{"formula": "NiV2O6", "sg": "#2", "xc": "r2SCAN+U", "volume of the conventional unit cell [Å³]": 293.5, "number of atoms in the cell": 27}
{"formula": "CrRuO4", "sg": "#13", "xc": "r2SCAN+U", "volume of the conventional unit cell [Å³]": 120.8, "number of atoms in the cell": 12}
{"formula": "ScGaTe3", "sg": "#156", "xc": "LDA", "volume of the conventional unit cell (Z = 1) [Å³]": 150.4}
{"formula": "InGaSb2", "sg": "P3m1", "xc": "GGA-PBEsol", "volume of the conventional unit cell (4 atoms) [Å³]": 126.3}
{"formula": "Cs2PbSnI5Cl", "sg": "#47", "xc": "GGA-PBE", "volume of the conventional unit cell [Å³]": 493.0, "number of atoms in the cell": 10}
{"formula": "L11 PtCo", "sg": "R-3m", "xc": "GGA-PBE", "volume of the conventional unit cell (hexagonal axes, Z = 3) [Å³]": 81.69, "volume per atom [Å³]": 13.62}
{"formula": "FeAsO4", "sg": "#7", "xc": "r2SCAN+U", "volume of the conventional unit cell (12 atoms) [Å³]": 204.8}
{"formula": "Pd(BF4)F", "sg": "#4", "xc": "r²SCAN", "volume of the conventional unit cell [Å³]": 210.1, "number of atoms in the cell": 14}
{"formula": "Y2PS", "sg": "#166", "xc": "r²SCAN", "volume of the conventional unit cell (hexagonal axes) [Å³]": 265.0, "number of atoms in the cell": 12, "volume per atom [Å³]": 22.08}
{"formula": "CeAu2Cd", "sg": "#225", "xc": "r²SCAN", "volume of the conventional unit cell [Å³]": 359.8, "number of atoms in the cell": 16}
{"formula": "Ba6ZrO8", "sg": "#225", "xc": "r²SCAN", "volume of the conventional unit cell (Z = 4) [Å³]": 1251}
{"formula": "BAl2PAs2", "sg": "#71", "xc": "r2SCAN+SOC", "volume of the conventional unit cell (12 atoms) [Å³]": 190.6}
{"formula": "Hf3B2", "sg": "#194", "xc": "PET-OMAD-S (machine-learned potential)", "volume of the conventional unit cell [Å³]": 166.2, "number of atoms in the cell": 10, "volume per atom [Å³]": 16.62}
{"formula": "Zr2V3N3", "sg": "C2", "xc": "GGA-PBE", "volume of the conventional unit cell (Z = 4) [Å³]": 381.8}
{"formula": "Li4FeNbW2O12", "sg": "#1", "xc": "r²SCAN", "volume of the conventional unit cell [Å³]": 204.6, "number of formula units Z": 1}
{"formula": "LiCuAl", "sg": "#194", "xc": "r²SCAN", "volume of the conventional unit cell (Z = 2) [Å³]": 81.60}
{"formula": "RbCdYBrCl5", "sg": "#1", "xc": "GGA-PBEsol", "volume of the conventional unit cell [Å³]": 295.2, "number of atoms in the cell": 9, "volume per atom [Å³]": 32.81}
{"formula": "rocksalt SrTe", "sg": "#225", "xc": "MS2", "volume of the conventional unit cell (Z = 4) [Å³]": 299.8}
{"formula": "Hf2S4Br3Cl", "sg": "P1", "xc": "rVV10", "volume of the conventional unit cell [Å³]": 256.5, "number of atoms in the cell": 10, "volume per atom [Å³]": 25.65}
{"formula": "Au2In", "sg": "#194", "xc": "GGA-PBEsol", "volume of the conventional unit cell [Å³]": 111.4, "number of formula units Z": 2}
{"formula": "A15 V3Al", "xc": "r²SCAN", "volume of the conventional unit cell (8 atoms) [Å³]": 113.6}
{"formula": "In4BP5", "sg": "#8", "xc": "vdW-DF-C09", "volume of the conventional unit cell [Å³]": 449.5, "number of atoms in the cell": 20}
{"formula": "SiP4SeCl2", "sg": "P-1", "xc": "r2SCAN+rVV10", "volume of the conventional unit cell (Z = 8) [Å³]": 1581, "volume per atom [Å³]": 24.70}
{"formula": "cubic BaTiO3", "xc": "PW91", "volume of the conventional unit cell (5 atoms) [Å³]": 65.13, "volume per atom [Å³]": 13.03}